{"compound": "Ca3Lu", "space_group": "Pm-3m", "method": "r2SCAN meta-GGA", "magnetic moment [μB per formula unit]": 0.00}
{"compound": "ScFeO3", "space_group": "R-3c", "method": "SCAN+rVV10", "remark": "another spin order may be lower", "magnetic moment [μB per formula unit]": 4.99}
{"compound": "Cd4ZnTe5", "space_group": "R3m", "method": "r2SCAN meta-GGA", "magnetic moment [μB per formula unit]": 0.00}
{"compound": "Pb3TlSrCs3", "space_group": "Cmc2_1, #36", "method": "r2SCAN meta-GGA", "magnetic moment [μB per formula unit]": 0.00}
{"compound": "ZnPt2Ca2", "space_group": "Immm, #71", "method": "r2SCAN meta-GGA", "magnetic moment [μB per formula unit]": 0.00}
{"compound": "Ir2Bi5O12", "space_group": "C2/m, #12", "method": "r2SCAN meta-GGA", "magnetic moment [μB per formula unit]": 0.00}
{"compound": "Y12Ag5In", "space_group": "Immm", "method": "r2SCAN meta-GGA", "magnetic moment [μB per formula unit]": 0.00}
{"compound": "GaCsTe2", "space_group": "C2/c, #15", "method": "r2SCAN+rVV10", "magnetic moment [μB per formula unit]": 0.00}
{"compound": "NbOsLi2O6", "space_group": "R-3, #148", "method": "r2SCAN meta-GGA", "magnetic moment [μB per formula unit]": 0.00}
{"compound": "Mg2SiS2O6F8", "space_group": "C2/m", "method": "r2SCAN+rVV10", "magnetic moment [μB per formula unit]": 0.00}
{"compound": "Hf3AsN", "space_group": "Cmcm", "method": "r2SCAN meta-GGA", "magnetic moment [μB per formula unit]": 0.00}
{"compound": "Fe3GeS4O", "space_group": "P-6m2, #187", "method": "DFT (PBE)", "remark": "another spin order may be lower", "magnetic moment [μB per formula unit]": 11.12}
{"compound": "cubic antiperovskite ZnFe3C", "method": "WC", "magnetic moment [μB per formula unit]": 4.54}
{"compound": "Sn4GaInNa2", "space_group": "P2_1, #4", "method": "r2SCAN+rVV10", "magnetic moment [μB per formula unit]": 0.00}
{"compound": "ScB3O6", "space_group": "Ibam, #72", "method": "r2SCAN meta-GGA", "magnetic moment [μB per formula unit]": 0.00}
{"compound": "Pt6MnCr", "space_group": "P4/mmm, #123", "method": "DFT (PBEsol)", "remark": "other calculations of this phase find no net moment", "magnetic moment [μB per formula unit]": 6.68}